First-principles data

Q: What does DFT (PBEsol) give for BaSiSe3 (C2/m)?
A: The G_VRH is 11.21 GPa, the E_Hill is 29.83 GPa, the Poisson's ratio from the Hill-averaged bulk and shear moduli is 0.331, the polycrystalline longitudinal elastic wave velocity vl is 3.030 km s⁻¹, the S-wave velocity of the polycrystalline material is 1.524 km s⁻¹ and the θD from elastic constants is 168.2 K.